DFT results

K2UCl6 [P-1, triclinic]; r2SCAN+U; calculated minimum vertical gap between the valence and conduction bands 1.93 eV; calculated Eg^SOC 1.63 eV
gamma-Na2ZrF6; r²SCAN; calculated minimum vertical gap between the valence and conduction bands 7.23 eV